Simulation summary

- Ga2O2ClBr (space group Pmm2): SCAN+rVV10 unit cell volume 100.3 Å³, number of formula units Z 1, volume per atom 16.71 Å³
- CoFeSc (space group Imma): DFT-PBE volume of the conventional unit cell (12 atoms) 168.6 Å³
- Sn2WMo2S10 (space group Cm): rVV10 unit cell volume 632.1 Å³, number of formula units Z 2, volume per atom 21.07 Å³
- V4CrO4F2 (space group P2/m): r²SCAN+U unit cell volume 125.3 Å³, number of atoms in the cell 11
- vacancy-ordered double perovskite PtCs2Cl6: r²SCAN+rVV10 unit-cell volume 1041 Å³, number of atoms in the cell 36, volume per atom 28.91 Å³
- LaSrAsS (space group R3m): r²SCAN+SOC unit cell volume (hexagonal axes) 348.8 Å³, number of atoms in the cell 12
- Sn3Zr3N8 (space group R3): DFT-PBE unit cell volume (hexagonal axes) 666.9 Å³, number of formula units Z 3
- BaAg3P (space group I4/mmm): DFT-r2SCAN cell volume V (Z = 4) 448.0 Å³